Calculated properties

compound, space group, functional, remark, highest optical phonon frequency at Γ [cm⁻¹]
AlInN5Y3, R3m, PET-OMat-S (machine-learned potential), without LO-TO splitting, 599